At the HSE level, AgNiSe2 [R-3m] shows a calculated VBM–CBM gap of 0.0 eV.